Simulation summary

We ran r2SCAN on the (101) surface of Cd2Si2As3P [C2] and found that its surface energy γ is 0.68 J m-2.
When the (101) surface of Ti2TaCo3 [P4/mmm] (8.2 Å film) is calculated with PBEsol, the surface energy γ is 2.65 J m-2.